C14H12CdO8S (space group P2/c, monoclinic) / r2SCAN+rVV10 / elastic stiffness C46 1.4 GPa
La2CuS4 (space group P2_1/c, monoclinic) / r2SCAN / elastic stiffness C46 -1.6 GPa
Ag2SiF8 (space group C2/m, monoclinic) / r2SCAN / elastic stiffness C11 125 GPa / elastic stiffness C12 13.2 GPa / elastic stiffness C13 19.5 GPa / elastic stiffness C22 122 GPa / elastic stiffness C23 47.1 GPa / elastic stiffness C33 82.8 GPa
Mg2PdSi2 (space group P4/mbm, tetragonal) / r2SCAN / elastic stiffness C11 181 GPa / elastic stiffness C12 81.7 GPa / elastic stiffness C13 53.0 GPa / elastic stiffness C33 152 GPa / elastic stiffness C44 7.6 GPa / elastic stiffness C66 71.0 GPa
La2YCu9 (space group R-3m) / r2SCAN / elastic stiffness C11 142 GPa / elastic stiffness C12 83.0 GPa / elastic stiffness C13 68.6 GPa / elastic stiffness C33 150 GPa / elastic stiffness C44 34.7 GPa / elastic stiffness C14 0.0 GPa
CuTe2Br (space group P2_1/c, monoclinic) / r2SCAN+rVV10 / elastic stiffness C46 0.4 GPa
CoRhAs2 (space group P2_1/m, monoclinic) / r2SCAN / elastic stiffness C11 285 GPa / elastic stiffness C12 121 GPa / elastic stiffness C13 111 GPa / elastic stiffness C22 254 GPa / elastic stiffness C23 117 GPa / elastic stiffness C33 232 GPa
Rb5SiAs3 (space group Pnma, orthorhombic) / r2SCAN+rVV10 / elastic stiffness C11 37.0 GPa / elastic stiffness C12 12.5 GPa / elastic stiffness C13 8.8 GPa / elastic stiffness C22 35.5 GPa / elastic stiffness C23 15.1 GPa / elastic stiffness C33 29.4 GPa
α-PbO2-type MgF2 / r2SCAN / elastic stiffness C44 52.5 GPa / elastic stiffness C55 63.2 GPa / elastic stiffness C66 72.3 GPa
Pt2TiAl (space group Pmmn) / r2SCAN / elastic stiffness C11 309 GPa / elastic stiffness C12 101 GPa / elastic stiffness C13 194 GPa / elastic stiffness C22 430 GPa / elastic stiffness C23 121 GPa / elastic stiffness C33 314 GPa
La4Mn3Sb8 (space group I-42m, tetragonal) / r2SCAN+rVV10 / elastic stiffness C11 120 GPa / elastic stiffness C12 27.1 GPa / elastic stiffness C13 41.7 GPa / elastic stiffness C33 73.8 GPa / elastic stiffness C44 41.6 GPa / elastic stiffness C66 33.1 GPa
K2EuWO4(PO4) (space group Ibca, orthorhombic) / r2SCAN / elastic stiffness C44 17.0 GPa / elastic stiffness C55 8.0 GPa / elastic stiffness C66 25.4 GPa
Sr2Zn3Al5 (space group Ibam, orthorhombic) / r2SCAN / elastic stiffness C44 53.2 GPa / elastic stiffness C55 48.5 GPa / elastic stiffness C66 48.6 GPa
Mg3Ni2Si4 (space group C2/m, monoclinic) / r2SCAN / elastic stiffness C44 37.3 GPa / elastic stiffness C55 37.5 GPa / elastic stiffness C66 49.1 GPa / elastic stiffness C15 -11.4 GPa / elastic stiffness C25 -3.8 GPa / elastic stiffness C35 -17.7 GPa
TaPt2Cu2 (space group C2/m, monoclinic) / r2SCAN / elastic stiffness C46 2.2 GPa
MnRh6Al5 (space group Cmmm) / r2SCAN / elastic stiffness C44 122 GPa / elastic stiffness C55 122 GPa / elastic stiffness C66 107 GPa